compound & symmetry & system & method & remark & defect formation energy with E$_F$ halfway between the VBM and CBM [eV] \\
\hline
Mo$_2$Se$_3$S & P3m1 & V$_{\mathrm{Se}}$ center, site 1a at 0 0 0.62, in the growth that favours it most & r2SCAN+rVV10 with HSE06 band edges & further charges may be stable & 1.78 \\
Ca$_5$Bi$_3$F & I4/mcm & V$_{\mathrm{F}}$ center, in the growth that favours it most & r2SCAN+rVV10 with HSE06 band edges & further charges may be stable & 0.53 \\